monoclinic Ba4SbI5 (space group C2/m, No. 12) by r²SCAN -> minimum distance between any two atoms 3.447 Å
hexagonal SrNb4O11 (space group P6_322, No. 182), V_O defect, site 12i at 0.06 0.44 0.65 by HSE (remark: further charges may be stable) -> (+2/+1) defect level above the top of the valence band 3.89 eV, (+2/+1) defect level below the bottom of the conduction band 0.31 eV
monoclinic AgAu2Zn6 (space group C2/m, No. 12) by r²SCAN -> Ag 4d projected DOS at the Fermi level (states/eV per Ag atom) 0.031, Au 5d projected DOS at the Fermi level (states/eV per Au atom) 0.051, Zn 3d projected DOS at the Fermi level (states/eV per Zn atom) 0.005
orthorhombic lithium cyanide (space group Pnma, No. 62) by r²SCAN -> elastic modulus c44 3.1 GPa, elastic modulus c55 17.4 GPa, elastic modulus c66 2.3 GPa
Ca2PdNiZn (space group Imm2), +3% biaxial strain in the (001) plane, other dimensions held by GGA-PBEsol -> frequency of the lowest Γ-point optical mode (negative values denote imaginary frequencies) 97.28 cm^-1
monoclinic Fe2CoAl8 (space group C2/m, No. 12) by r²SCAN -> worst-axis resistivity scaling figure of merit ρ_0 × λ 53.2 ×10⁻¹⁶ Ω m²
orthorhombic La3Si3Sb (space group Cmcm, No. 63) by r²SCAN -> ΔE_f -0.83 eV atom⁻¹
orthorhombic barium titanium oxide, F_O defect, site 4e at 0.5 0.24 0.27 by HSE (remark: further charges may be stable; By its imaginary polar vibration the perfect crystal would distort at 0 K, and these numbers are for the undistorted form) -> ZPL energy for hole capture by the 0 charge state 3.29 eV, Franck–Condon shift for hole capture at charge 0 0.72 eV, average vibrational quantum for hole capture by a center of charge 0 84 meV, Huang–Rhys factor S (lower bound, hole capture, q = 0) 8.5, classical hole capture barrier from the configuration coordinate diagram (initial charge 0) 2.30 eV, PL peak position for radiative hole capture by the 0 charge state 2.57 eV